First-principles data

When LaGe on InGaP2(001) is calculated with r²SCAN with HSE06 band edges (remark: this method failed its lab check), the φ_Bp is 1.64 eV.

When a-BLaO3/GaN is calculated with r²SCAN with hybrid band edges (remark: a learned potential made the glass), the VBO (GaN − BLaO3) is 1.212 eV.